| compound | symmetry | method | volume of the unit cell (10 atoms) [Å³] |
|---|---|---|---|
| diphosphorus trisulfide | Pmn21, #31 | r2SCAN+D3(BJ) | 247.0 |